Computed values

According to derived from Berry phases for the Born charges (r2SCAN), monoclinic CuMo2O7 in C2, No. 5 has a max. principal BEC of Mo of 9.06 e.